Simulation summary

formula	symmetry	measured	theory	remark	result
MgH₂P₂O₇	C2/c, No. 15	-	r²SCAN shifted to the HSE06 gap	-	refractive index in the long-wavelength limit 1.57; high-frequency dielectric constant ε_∞ 2.48; real part of the complex refractive index at 589 nm 1.58; long-wavelength birefringence 0.070; birefringence (λ = 589 nm) 0.072; Abbe coefficient 92
Ta₃GaC₂	P6₃/mmc, No. 194	-	PET-OMAD-S (machine-learned potential)	-	lowest q = 0 optical phonon frequency ν_opt (minus sign if imaginary) 46.92 cm⁻¹
MgTiPt₂Sb₂	I4̄2d, No. 122	-	r²SCAN	-	size of the Ti NMR quadrupolar coupling C_Q 2.40 MHz; Ti NQR frequency ν_NQR (highest line) 0.515 MHz; electric field gradient (EFG) V_zz at antimony nuclei -3.92 ×10²¹ V/m²; electric field gradient asymmetry η at the antimony nucleus 0.63; size of the Sb NMR quadrupolar coupling C_Q 51.5 MHz; Sb NQR frequency ν_NQR (highest line) 14.5 MHz
YMgCuIn	F4̄3m, No. 216	-	r²SCAN	-	interband ε_2 at 0.5 eV 13; interband ε_2 at 0.75 eV 15; interband ε_2 at 1 eV 24; interband ε_2 at 1.25 eV 28; interband ε_2 at 1.5 eV 19; interband ε_2 at 2 eV 12
Ti2GaN	R-3m	Ti2GaN (hexagonal, P63/mmc): density 5.75 g/cm³ (calculated from lattice parameters)	r²SCAN	-	calculated density 5.763 g/cm^3; mean distance to the closest neighbouring atom 2.254 angstrom; lattice parameter a 2.992 angstrom; c 20.00 angstrom; shortest Ga nearest-neighbor distance 2.780 angstrom
HgAl₂SeTe₃	P1, No. 1	-	GGA-PBEsol	-	lowest q = 0 optical phonon frequency ν_opt (minus sign if imaginary) 40.47 cm⁻¹
Al₄P₃N	Pm3̄m, No. 221	-	HSE	doubtful: the cell and its end members may not have kept one structure	formation energy referenced to the Fm3̄m phases of AlN and AlP 421.6 meV atom⁻¹
NaGa₂PaCl₈	P2/m, No. 10	-	r²SCAN+rVV10	-	electron occupation of the 3p subshell per chlorine atom 5.3; chlorine 3p band centre (filled states only, valence band top at zero) -3.18 eV